Calculated properties

r²SCAN predicts that LuAlB4 (Pbam, no. 55) has a unit cell volume (24 atoms) of 234.2 Å³ and a volume per atom of 9.760 Å³.

r2SCAN+D4 gives Bi(TeO3)I (P21/c) a unit cell volume of 506.6 Å³, a number of atoms in the cell of 24 and a volume per atom of 21.11 Å³.

r²SCAN predicts that SrRh6Sb4 (P-6m2, no. 187) has a unit cell volume (11 atoms) of 202.7 Å³ and a volume per atom of 18.43 Å³.

revTPSS gives MgCo8Al7 (Pm-3m, no. 221) a unit cell volume (16 atoms) of 182.6 Å³.

SevenNet-0 (machine-learned potential) predicts that Al4BN5 (R3m, no. 160) has a unit cell volume (hexagonal axes) of 292.7 Å³ and a number of formula units Z of 3.

r²SCAN gives LaTa3O9 (Pnma, no. 62) a unit cell volume (52 atoms) of 634.5 Å³.

GGA-PBEsol predicts that Sr2GaPO6 (Fm-3m, no. 225) has a unit cell volume of 413.6 Å³ and a number of formula units Z of 4.

MACE-MPA-0 (machine-learned potential) gives CaAg2Ga (Pnma, no. 62) a unit cell volume of 343.6 Å³ and a number of formula units Z of 4.

HSE gives ordered HgGa1.5Al0.5In (Immm, no. 71) a unit cell volume (16 atoms) of 353.0 Å³.

r2SCAN+rVV10 predicts that GaAlSbAs (I212121, no. 24) has a unit cell volume of 408.8 Å³ and a number of formula units Z of 4.

PET-OMAD-S (machine-learned potential) predicts that ZrSiC2 (P3m1, no. 156) has a unit cell volume (Z = 3) of 158.2 Å³.

LDA predicts that Ta4CuGa (I422) has a unit cell volume (12 atoms) of 187.6 Å³.

r²SCAN gives Y3Al2Ge4 (P-1, no. 2) a unit cell volume (9 atoms) of 187.0 Å³.

r²SCAN gives L12 Pd3Au a unit cell volume (4 atoms) of 62.37 Å³.

r²SCAN gives Ta8Au3C4 (P-3m1) a unit cell volume (Z = 1) of 219.0 Å³.

LDA gives CrMoC2 (P-6m2, no. 187) a unit cell volume (Z = 1) of 36.24 Å³.

r2SCAN+rVV10 gives HfZr2Se2 (I4/mmm, no. 139) a unit cell volume (10 atoms) of 214.8 Å³.

r²SCAN predicts that LaNiGa11 (C2/m, no. 12) has a unit cell volume (26 atoms) of 464.1 Å³.

SevenNet-l3i5+D3(BJ) (machine-learned potential) gives BiSb3Se3Te3 (Cm, no. 8) a unit cell volume of 591.7 Å³ and a number of formula units Z of 2.

MACE-MPA-0 (machine-learned potential) predicts that tetragonal perovskite PbTiO3 (remark: doubtful: it relaxed to a cell whose proportions differ from the given one's by over 8%) has a unit cell volume of 72.18 Å³, a number of formula units Z of 1 and a volume per atom of 14.44 Å³.

r²SCAN predicts that MgAg4Sn (F-43m) has a unit cell volume of 469.4 Å³ and a number of formula units Z of 4.

PET-MAD-S 1.6 (machine-learned potential) predicts that ordered In0.5Ga0.5MoO4 (P-3m1, no. 164) has a unit cell volume (12 atoms) of 201.0 Å³.

GGA-PBE gives BaLaRh4 (F-43m) a unit cell volume (Z = 4) of 472.8 Å³.

GGA-PBEsol gives Th3PaC4 (C2/m, no. 12) a unit cell volume of 285.8 Å³, a number of formula units Z of 2 and a volume per atom of 17.86 Å³.